crystal	space group	functional	spectral extent of optical hyperbolicity [eV]	mean imaginary part of the interband dielectric function from 800 to 2500 nm
Fe5Co4	I4/mmm, No. 139	r2SCAN	0.00	20
SrNi6Ga4	P-6m2	r2SCAN	0.00	42
YMgGa4	Immm, No. 71	r2SCAN	0.00	39
RuIrO4	I4_1md, No. 109	r2SCAN	0.00	23
Ni3Cu2Ge2	R-3m	r2SCAN	0.00	27
YCuAu	Cmcm, No. 63	r2SCAN	0.00	32